Task: estimate the r²SCAN result for VRuGa [I4mm, No. 107].
Answer: bulk modulus K 212 GPa

Task: estimate the r²SCAN result for Ti4Ni4Ge7 [I4/mmm].
Answer: bulk modulus K 160 GPa

Q: What does r²SCAN give for Mg3CdSTe3 [R3m, No. 160]?
A: The electron effective mass is 0.21 m0.

Task: estimate the r2SCAN+rVV10 result for MgZn2Cl6 [C2/m, No. 12].
Answer: formation energy per atom -1.7 eV per atom

Task: estimate the SevenNet-0 (machine-learned potential) result for SnCd3STe3 [P3m1, No. 156] (+0.8% biaxial strain in the (11-20) plane).
Answer: E_strain 0.343 meV/atom and direction-averaged in-plane stress σ_ip (positive for tension) 0.189 GPa

Task: estimate the HSE result for the (101) surface of La4N2S3 [Pnnm] (ending in S (out of LaS) over La (out of LaS) and La, from the bulk band edges).
Answer: surface IP 5.5 eV

Q: What does r²SCAN give for Mn2CoNi2 [C2/m, No. 12]?
A: The stabilisation energy of spiral magnetic order with respect to the lowest-energy collinear order is 0.0 meV per magnetic atom, the turn angle per unit length of the magnetic spiral is 0 ° per nm, the departure from collinearity between the closest mutually rotated neighbouring moments in the spiral is 0.00 deg and the portion of the energy cost of twisting the magnetic order offset by frustrated couplings is 0.00 %.

Task: estimate the GGA-PBEsol result for TaCoSi [F-43m, No. 216].
Answer: wavenumber of the lowest-lying optical phonon at the Brillouin zone centre (negative if imaginary) 271.7 cm-1, average κ_L at room temperature 34.54 W m-1 K-1 and mean κ_lat of the monoisotopic crystal at room temperature 34.66 W m-1 K-1

Q: What does r²SCAN give for Sc3Ir7P4 [C2/m, No. 12]?
A: The G is 96.5 GPa, the Young's modulus of elasticity is 253 GPa, the Poisson ratio is 0.31, the D_calc is 12.8 g cm⁻³, the modulus of hydrostatic compression is 225 GPa and the universal elastic anisotropy index is 0.29.

Task: estimate the DFT-LDA result for HfPtGe2 [P4/nmm, No. 129].
Answer: calculated band-gap energy 0.0 eV

Task: estimate the r²SCAN result for S-phase MgCuAl2 (remark: metallic, and in good metals electrons carry most of the heat).
Answer: electronic thermal conductivity LσT at room temperature (Wiedemann–Franz) 120 W m-1 K-1, K/μ 1.65, longitudinal sound velocity 6.59 km/s, transverse elastic wave velocity v_t 3.82 km/s, mean sound velocity v_m 4.24 km/s, Θ_D 499 K and minimal lattice thermal conductivity (k_min) 1.2 W m-1 K-1

Q: What does r2SCAN+rVV10 give for C13H8Co2MoO7 [P-1]?
A: The electron DOS mass m_de is 17 m0, the effective density of states in the conduction band at room temperature is 1.8e+21 per cm³, the energy offset of the second conduction band from the first is 0.25 eV, the m_h* (DOS) is 17 m0, the 300 K effective density of valence-band states N_V is 1.7e+21 per cm³ and the splitting of the top two valence bands is 0.11 eV.

Q: What does r²SCAN give for Ca3CuAu3 [C2/m]?
A: The volume per atom is 23 Å3/atom.

Q: What does r²SCAN give for Al3NP2 [P3m1, No. 156] (-2% biaxial strain in the (0001) plane)?
A: The wavenumber of the lowest-lying optical phonon at the Brillouin zone centre (negative if imaginary) is 96.79 cm-1.

Task: estimate the r²SCAN result for Y3Ru3Zn [Cmcm, No. 63] (remark: metallic, and in good metals electrons carry most of the heat).
Answer: K/μ 3.43, longitudinal sound velocity 4.42 km/s, transverse elastic wave velocity v_t 2.03 km/s, mean sound velocity v_m 2.28 km/s, Θ_D 248 K and minimal lattice thermal conductivity (k_min) 0.63 W m-1 K-1

Task: estimate the r²SCAN result for Na2U2ZrS6 [C2/m, No. 12].
Answer: saturation magnetization 0.26 T and spin polarisation at the Fermi level 100 %